## NbAg3Te4 (P-43m), gap: own, wavelength: 365, period: 100, width: 30, height: 150
Meep, on r2SCAN+rVV10 results
WGP extinction ratio at λ = 365 nm: 20.0 dB
TM transmittance of the wire grid at 365 nm: 69 %

## alpha-cobalt(II) sulfate
Meep, on r2SCAN with the gap of HSE06 results
WGP extinction ratio at λ = 365 nm: 0.0 dB
TM transmittance of the wire grid at 365 nm: 96 %

## PtNa2Te2 (Cmc21)
Meep, on r2SCAN+rVV10 with the gap of HSE06 results
WGP extinction ratio at λ = 365 nm: 21.4 dB
TM transmittance of the wire grid at 365 nm: 68 %